Calculated properties

HfTa2Ge2Si4, film, in (001) orientation,, thickness: approx. 13 Å, indexing: ordered cell by DFT (PBEsol) => calculated bandgap 0.00 eV
AgPO3 [P21/c] by r2SCAN+rVV10 => calculated bandgap 2.18 eV